| Formula | Symmetry | Method | Remark | Result |
|---|---|---|---|---|
| MnAlZrO5 | Cc, monoclinic | r2SCAN+U | - | cell volume (Z = 20) 1642 Å³ |
| SiGe | P-3m1, trigonal | PET-OMat-S (machine-learned potential) | - | unit-cell volume 176.0 Å³; number of formula units Z 4 |
| Ag15AuSn8Te16Se8 | P1, triclinic | r2SCAN+rVV10 | - | unit cell volume (48 atoms) 1485 Å³ |
| Hf4InGaC2 | R3m, rhombohedral | r2SCAN | - | conventional cell volume (hexagonal axes) 406.1 Å³; number of formula units Z 3 |
| AcIn3 | Pm-3m, cubic | r2SCAN | - | volume of the unit cell (Z = 1) 118.1 Å³ |
| Al2PBr | P-6m2 | rev-vdW-DF2 | - | cell volume V (8 atoms) 204.2 Å³ |
| vanadium digermanide | I4/mmm, tetragonal | AM05 | - | cell volume V (Z = 2) 85.06 Å³ |
| β-cobalt aluminide | - | rSCAN | - | unit-cell volume 22.43 Å³; number of atoms in the cell 2 |
| Na3BaCaN | P3m1, trigonal | r2SCAN | - | unit cell volume 200.0 Å³; number of formula units Z 1 |
| α-cristobalite silica | P4_12_12, tetragonal | LDA | - | unit cell volume (Z = 4) 165.1 Å³ |
| Nb6GaGe | Pm-3, cubic | SCAN | - | unit-cell volume 137.8 Å³; number of atoms in the cell 8; volume per atom 17.23 Å³ |
| BaLiTeF | P4/nmm, tetragonal | SevenNet-l3i5 (machine-learned potential) | - | volume of the conventional unit cell 203.1 Å³; number of formula units Z 2 |
| CaPdAg4 | F-43m, cubic | LDA | - | volume of the conventional unit cell (Z = 4) 429.0 Å³ |
| t-hafnium oxide | - | MACE-MPA-0 (machine-learned potential) | - | unit cell volume 67.51 Å³; number of formula units Z 2; volume per atom 11.25 Å³ |
| In2Al3P2As3 | R3m, rhombohedral | SevenNet-l3i5 (machine-learned potential) | - | unit cell volume (hexagonal axes) 741.3 Å³; number of formula units Z 3 |
| SrNi2Ge2 | I4/mmm, tetragonal | rVV10 | - | unit-cell volume 185.4 Å³; number of atoms in the cell 10 |
| Ca2Pd12AgTl | Cmme, orthorhombic | BEEF-vdW | - | unit cell volume 1124 Å³; number of atoms in the cell 64 |
| SnAsTe3 | P21/m | optB88-vdW | - | unit-cell volume (10 atoms) 333.6 Å³ |
| Y2ScGaN4 | R3m | PET-OMAD-S+D3(BJ) (machine-learned potential) | - | unit-cell volume (hexagonal axes) 286.8 Å³; number of atoms in the cell 24 |
| aluminum carbide | C2/m, monoclinic | PET-OMat-S (machine-learned potential) | - | unit cell volume (Z = 2) 163.2 Å³ |
| H2InCl5 | P1, triclinic | rVV10 | - | cell volume 186.9 Å³; number of formula units Z 1 |
| Sn3Ge2 | Cm | GFN1-xTB (tight binding) | - | volume of the unit cell 589.2 Å³; number of atoms in the cell 20; volume per atom 29.46 Å³ |
| Ni4GeS4Se | R3m, rhombohedral | PET-OMat-S (machine-learned potential) | - | unit-cell volume (hexagonal axes, Z = 3) 439.8 Å³ |
| ZrMo3Si4 | Pmm2, orthorhombic | PBEsol | - | unit cell volume 122.0 Å³; number of formula units Z 1; volume per atom 15.25 Å³ |
| SnGe7 | Amm2, orthorhombic | PET-MAD-S 1.6 (machine-learned potential) | - | unit-cell volume (16 atoms) 415.0 Å³ |
| Ag5In | P-62m, hexagonal | r2SCAN+rVV10 | - | unit cell volume 105.5 Å³; number of atoms in the cell 6; volume per atom 17.59 Å³ |
| Nb3AsS6 | P2_1/m, monoclinic | PET-MAD-S 1.6 (machine-learned potential) | - | cell volume V 374.2 Å³; number of formula units Z 2 |
| Pd3WSe5 | R3, rhombohedral | PBEsol | - | unit cell volume (hexagonal axes, Z = 3) 494.3 Å³ |
| ZrTiMn2Cu8Ga4 | I4/mmm, tetragonal | PET-OMat-S (machine-learned potential) | - | unit cell volume 443.0 Å³; number of atoms in the cell 32; volume per atom 13.84 Å³ |
| CrAg2 | Cmcm | SevenNet-0 (machine-learned potential) | not the ground state | conventional cell volume (Z = 4) 209.6 Å³; volume per atom 17.47 Å³ |
| BaPbZr2O6 | Pmm2 | SevenNet-l3i5 (machine-learned potential) | - | conventional cell volume (10 atoms) 153.7 Å³; volume per atom 15.37 Å³ |
| MgZn3O4 | Pm, monoclinic | SevenNet-l3i5+D3(BJ) (machine-learned potential) | - | cell volume V 96.74 Å³; number of atoms in the cell 8 |